According to HSE12s, cubic Pd3Se4 (Fd-3m, no. 227) has a unit cell volume of 1151 Å³, a number of atoms in the cell of 56 and a volume per atom of 20.55 Å³.
According to HSE06, tetragonal K2Ca(CN2)2 (P-4, no. 81) has a cell volume of 197.4 Å³ and a number of atoms in the cell of 9.
At the r2SCAN+rVV10 level, orthorhombic Mn2TlAsTe (Cmcm, no. 63) shows a unit-cell volume (Z = 4) of 509.2 Å³.
According to GGA-PBE, tetragonal Ti4CdZn (P4/mmm, no. 123) has a cell volume of 104.2 Å³ and a number of atoms in the cell of 6.